{"formula": "glassy Hf₀.₇₄Al₀.₁₈La₀.₀₈O₁.₈₇", "xc": "r²SCAN+rVV10", "remark": "a learned potential made the glass; this method failed its lab check; its conductivities tend to be low", "κ_AF at 100 K [W m-1 K-1]": 0.392, "κ_AF at 150 K [W m-1 K-1]": 0.547, "κ_AF at 200 K [W m-1 K-1]": 0.667, "κ_AF at 250 K [W m-1 K-1]": 0.756, "κ_AF at 400 K [W m-1 K-1]": 0.902, "κ_AF at 500 K [W m-1 K-1]": 0.948}
{"formula": "rhombohedral Na₄RaSb₂", "sg": "R3̄m", "xc": "r²SCAN+rVV10", "formation energy [eV per atom]": -0.74}